First-principles data

r2SCAN+rVV10 with HSE06 band edges run on monolayer GaS stacked on monolayer ZrNBr (remark: this method failed a lab check: barrier for holes) finished: band offset VBM(bottom layer) − VBM(top layer) = -0.188 eV
DFT-r2SCAN run on MnFePtAl (F-43m) finished: plasma energy ħω_p = 3.43 eV, Fermi velocity vF (rms) = 4.05 ×10⁵ m/s, product of resistivity and mean free path = 19.3 ×10⁻¹⁶ Ω m², current spin polarization = 47 %
r2SCAN+rVV10 run on trinickel tetraselenide (Ni₃Se₄) (No. 166) finished: distance between the nearest nickel and selenium atoms = 2.29 angstrom
DFT-r2SCAN run on half-Heusler TiPtGe (F-43m), Mo substituting for Ge, 1 in 8 finished: total spin magnetic moment of the cell = 2 Bohr magnetons, largest single-site spin moment (m_max) = 1.176 Bohr magnetons
r2SCAN with HSE06 band edges run on Br₃Li₆N (No. 73), native bromine interstitial, growth conditions most conducive to defect formation finished: formation energy with the Fermi level at midgap = 2.69 eV
DFT-HSE06 run on ordered LaGaTe₀.₅Se₁.₅ (No. 6) finished: calculated band gap = 0.85 eV
r2SCAN shifted to the HSE06 gap run on BaSrZrSnO6 (F-43m) finished: zero-frequency electronic refractive index = 1.96, optical permittivity ε_opt = 3.86, n at 589 nm = 2.00, Abbe number = 42, E_onset (direct absorption, α = 1/μm) = 6.26 eV, calculated absorption onset energy minus bandgap = 0.24 eV
r2SCAN+rVV10 run on Im-3m Na(110) on Im-3m Ta(110), fit 2 finished: separation work = 1.44 J/m2, shortest interatomic distance across the interface = 3.14 angstrom, work function of the film minus that of the substrate = -2.08 eV
r2SCAN with spin–orbit coupling run on La₂OTe₂ (No. 72) (remark: The undoped crystal's own electrons and holes change the coefficient by 10 μV/K or more up to 10¹⁸ per cm³ at 600 K and up to 10¹⁹ at 900 K, and the second set's often at heavier doping and lower temperature too. Those values, of which some even have their sign reversed, hang on the gap, and on giving electrons and holes the same relaxation time. r2SCAN usually makes a gap too narrow. HSE06 gives these bands a gap of 0.59 eV) finished: undoped conductivity σ along lattice vector a divided by scattering time τ at 300 K = 0.00046 ×10¹⁸ per Ω m s, undoped conductivity σ along lattice vector a divided by scattering time τ at 600 K = 0.047 ×10¹⁸ per Ω m s, undoped conductivity σ along lattice vector a divided by scattering time τ at 900 K = 0.28 ×10¹⁸ per Ω m s, ratio of b-axis electrical conductivity to relaxation time at 300 K without doping = 0.00050 ×10¹⁸ per Ω m s, ratio of b-axis electrical conductivity to relaxation time at 600 K without doping = 0.056 ×10¹⁸ per Ω m s, ratio of b-axis electrical conductivity to relaxation time at 900 K without doping = 0.36 ×10¹⁸ per Ω m s
DFT-PBEsol run on Co₂Cu₂Fe₃ (No. 12) finished: magnetic moment = 1.49 Bohr magnetons per atom
r2SCAN+U run on MnGa2MoO6 (C2/c) finished: formation energy per atom = -2.08 eV/atom
DFT-r2SCAN run on CuKO (No. 139) (remark: without LO-TO splitting) finished: highest Γ-point phonon frequency = 608 cm^-1